Calculated properties

Compound	Symmetry	Method	Unit-cell volume (Z = 4) [Å³]
PbGe	F-43m	DFT-PBEsol	251.8